| formula | space group | method | result |
|---|---|---|---|
| Sr3Co2RuO9 | C2, monoclinic | r2SCAN+U | unit cell volume (Z = 4) 717.0 Å³; volume per atom 11.95 Å³ |
| Cd4ZnS4Se | Imm2, orthorhombic | r2SCAN+D3(BJ) | unit-cell volume (20 atoms) 487.6 Å³; volume per atom 24.38 Å³ |
| Ba2SrLaRu2Nb2O12 | P42/nnm | r2SCAN meta-GGA | cell volume V 521.2 Å³; number of atoms in the cell 40 |
| Na3Tl3HgCl8 | R-3m | r2SCAN+rVV10 | cell volume V (hexagonal axes, 45 atoms) 1243 Å³ |
| Rh2CuSi | P4/mmm, tetragonal | r2SCAN meta-GGA | unit cell volume (Z = 1) 50.40 Å³ |
| zinc-blende CdTe | F-43m | PBE+D4 | volume of the conventional unit cell (Z = 4) 281.1 Å³ |
| Sc3Fe2Si3 | Cmcm, orthorhombic | r2SCAN meta-GGA | unit-cell volume (Z = 4) 512.3 Å³ |
| KNaHOCl | Pm | r2SCAN meta-GGA | conventional cell volume 180.9 Å³; number of formula units Z 2 |
| CoNi7 | I4/mmm, tetragonal | PET-OMat-S (machine-learned potential) | unit cell volume (Z = 2) 172.4 Å³ |
| NaB3C2N2 | Pm | r2SCAN+rVV10 | unit cell volume 352.6 Å³; number of formula units Z 4 |
| NiSe6I2 | P-1, triclinic | r2SCAN+rVV10 | unit cell volume 249.6 Å³; number of atoms in the cell 9 |
| Mo3Cr2 | P4/mmm, tetragonal | PET-OMat-S (machine-learned potential) | unit-cell volume 141.6 Å³; number of atoms in the cell 10 |